We ran PBEsol on RuCo3NiAg3 (space group P1) and found that its unit cell volume is 211.2 Å³, its number of formula units Z is 2 and its volume per atom is 13.20 Å³.